InS [R-3m] by HSE06+D3 -> lowest ω_opt(Γ) (< 0 if imaginary) 46.60 1/cm